Calculated properties

Calculations on Ba3SrAu2O in Cmmm with optB88-vdW (remark: doubtful: it includes the strain energy of another functional's geometry) yield an energy relative to the Immm order of 71.03 meV/atom.